Q: What does GGA-PBEsol give for a 2D form of NiC4N2H8O4 (#12) (1 ML)?
A: The maximum spin magnetic moment on a single atom is 1.570 Bohr magnetons.

Q: What does r²SCAN give for BiCuCaBaO5 (#99)?
A: The maximum spin magnetic moment on a single atom is 0.000 Bohr magnetons.

Q: What does r²SCAN give for MnN2Cl2 (#12) (remark: not the ground state)?
A: The maximum spin magnetic moment on a single atom is 4.574 Bohr magnetons.

Task: estimate the GGA-PBEsol result for Li2MnCl4 (I-4) (spins 120° spiral).
Answer: maximum spin magnetic moment on a single atom 4.335 Bohr magnetons and energy relative to the ferromagnetically initialized state -1.606 meV per Mn atom